DFT results

We ran B3LYP+SOC on HgZn3S4 (mercury zinc sulfide) in P-43m, No. 215 and found that its minimum optical phonon frequency ω_min at the Γ point (imaginary modes negative) is 53.72 cm-1.
When LiLu2NbO6 in R3 (on the lattice of LiLa2NbO6) is calculated with DFT-PBEsol, the minimum optical phonon frequency ω_min at the Γ point (imaginary modes negative) is 110.0 cm-1, the average ε∞ is 4.564, the mean long-wavelength refractive index is 2.136 and the optical anisotropy Δn (ne − no) is -0.112.
We ran MACE-MPA-0 (machine-learned potential) on InGa3AsBi3 in Amm2, No. 38 (cell parameters taken from InAl3AsBi3) and found that its minimum optical phonon frequency ω_min at the Γ point (imaginary modes negative) is 33.10 cm-1.
When Ga4CdP4Se in R3m, No. 160 is calculated with PET-OMat-S+D3(BJ) (machine-learned potential), the minimum optical phonon frequency ω_min at the Γ point (imaginary modes negative) is 15.28 cm-1.
When eta-Sn4Au in Ccce, No. 68 (uniaxial strain ∥ [100]: +1.5%) is calculated with DFT-PBEsol, the minimum optical phonon frequency ω_min at the Γ point (imaginary modes negative) is 29.73 cm-1.
When delta-SnAu in P63/mmc, No. 194 (uniaxial strain ∥ [11-20]: +0.5%) is calculated with DFT-HSE06, the minimum optical phonon frequency ω_min at the Γ point (imaginary modes negative) is 49.61 cm-1.
When ScAlTa2O8 (scandium aluminum tantalum oxide) in Imm2, No. 44 is calculated with MACE-MPA-0 (machine-learned potential), the minimum optical phonon frequency ω_min at the Γ point (imaginary modes negative) is 91.18 cm-1.
We ran DFT-PBEsol on Hf2NbC3 (hafnium niobium carbide) in P-3m1, No. 164 (uniaxial strain ∥ [0001]: +0.8%) and found that its minimum optical phonon frequency ω_min at the Γ point (imaginary modes negative) is 119.3 cm-1.
When BaSrCa2O2Te2 in P3m1 is calculated with DFT-r2SCAN, the minimum optical phonon frequency ω_min at the Γ point (imaginary modes negative) is 47.78 cm-1, the average ε∞ is 4.267, the mean long-wavelength refractive index is 2.066 and the optical anisotropy Δn (ne − no) is -0.024.
When intermetallic YCu4Zn2 in I4/mmm, No. 139 is calculated with DFT-HSE06, the minimum optical phonon frequency ω_min at the Γ point (imaginary modes negative) is 97.54 cm-1.
When intermetallic NbRuRhAl in P4mm, No. 99 is calculated with PET-MAD-S 1.6 (machine-learned potential), the minimum optical phonon frequency ω_min at the Γ point (imaginary modes negative) is 121.5 cm-1.
We ran DFT-r2SCAN on BaSn2F6 (barium tin fluoride) in Immm, No. 71 and found that its minimum optical phonon frequency ω_min at the Γ point (imaginary modes negative) is -107.5 cm-1, its average ε∞ is 3.107 and its mean long-wavelength refractive index is 1.763.